Simulation summary

At the r2SCAN+rVV10 with HSE06 band edges level, Pt vacancy in Rb2PtCl6 (Fm-3m) shows a (+1/+2) thermodynamic transition level above the valence band edge of 0.51 eV, a (+1/+2) thermodynamic transition level below the conduction band edge of 2.64 eV, a (0/+1) thermodynamic transition level above the valence band edge of 0.89 eV, a (0/+1) thermodynamic transition level below the conduction band edge of 2.26 eV, a (-1/0) thermodynamic transition level above the valence band edge of 2.14 eV and a (-1/0) thermodynamic transition level below the conduction band edge of 1.02 eV.
According to DFT-r2SCAN, BaLaAu2Zn2 (P-3m1) has an electronic DOS at the Fermi energy of 0.51 per eV per atom.